Calculated properties

Sc$_4$Y$_3$LaO$_{12}$ (space group Pm) / r²SCAN / calculated non-polar reference's band gap 3.23 eV